Calculated properties

According to DFT (r2SCAN), K2GeSe3 (P-1) has a Debye average elastic wave velocity (v_m) of 1.65 km s⁻¹, a highest acoustic velocity v_max over all propagation directions of 3.40 km s⁻¹, a minimum sound velocity over all directions of 1.18 km s⁻¹, an acoustic impedance Z (polycrystal) of 9.3 MRayl and a κ_min (Cahill, 300 K) of 0.31 W/m-K.